First-principles data

Compound  Symmetry  Case  Method  Median free path (heat carriers) [nm]  Median speed (heat carriers) [km/s]  Median lifetime (heat carriers) [ps]
CrNbSe4S  P21/m, #11  T/K = 600  r²SCAN+rVV10  17  1.9  8.5
CmTeCl  P4/nmm  at 600 K  r²SCAN+rVV10  4.6  2.0  2.9
BaSnSi3O9  P-6c2  at 600 K  DFT-r2SCAN  11  3.0  4.3
PtIn6Ga2O8  Fm-3m  at 600 K  DFT-r2SCAN  50  2.9  16
YAgCr2O8  I-4  at 300 K  DFT-r2SCAN  9.4  2.3  3.8
LaAgO3  Pbcm, #57  T/K = 300  DFT-r2SCAN  70  2.6  25
Sm2SnS5  Pbam, #55  T/K = 300  DFT-r2SCAN  21  2.3  8.5
Ti2Ni2AlSb  I-42d, #122  T/K = 600  DFT-r2SCAN  42  3.5  9.4